First-principles data

Zn₈S₃Se₃Te₂ (P3m1) by vdW-DF3-opt1 -> computed electronic gap between occupied and empty levels 0.161 eV
CaV₂O₆ (C2/c), titanium-on-vanadium substitution, 1-in-8 replacement by DFT-PBEsol -> computed electronic gap between occupied and empty levels 0.080 eV
Ge2Sb4SeTe7 (Pm), Br substituting for Te (site 2 of 7), 1 in 14 by hybrid DFT (HSE06) -> computed electronic gap between occupied and empty levels 0.000 eV
RbKAuP (Amm2), silicon-on-phosphorus substitution (4-fold site), 1-in-8 replacement by DFT (r2SCAN) -> computed electronic gap between occupied and empty levels 0.393 eV
Sc₄RuZn (P4/mmm) by hybrid DFT (HSE06) -> computed electronic gap between occupied and empty levels 0.000 eV
GeS₂ (I4̄2d), iridium-on-germanium substitution, 1-in-10 replacement by hybrid DFT (HSE06) -> computed electronic gap between occupied and empty levels 0.671 eV, cell spin magnetic moment 1 μB, maximum local spin moment 0.473 μB
In₅Ga₂P₄As₃ (Cm), sulfur-on-phosphorus substitution (site 3 of 4), 1-in-12 replacement by r2SCAN+rVV10 -> computed electronic gap between occupied and empty levels 0.000 eV
LaCu4Ga (F-43m), Au substituting for Cu, 1 in 16 by r2SCAN+rVV10 -> computed electronic gap between occupied and empty levels 0.071 eV
MgCuP (P4/nmm), silicon-on-phosphorus substitution, doped with 12.5% silicon by DFT (r2SCAN) -> computed electronic gap between occupied and empty levels 0.000 eV
RbBrCl₂ (R3̄m), tellurium-on-bromine substitution, 1-in-12 replacement by hybrid DFT (HSE06) -> computed electronic gap between occupied and empty levels 1.194 eV, cell spin magnetic moment 1 μB, maximum local spin moment 0.588 μB
MnSb₂S₄ (P1̄), nitrogen-on-sulfur substitution (site 2 of 4), 1-in-16 replacement by rVV10 (remark: not the ground state; doubtful: the cells may differ in a second way, such as a distortion that only some of them made, so their differences needn't come from the stated change) -> computed electronic gap between occupied and empty levels 0.000 eV
MnBi2Te4 (P-1) by DFT (LDA) (remark: not the ground state) -> computed electronic gap between occupied and empty levels 0.000 eV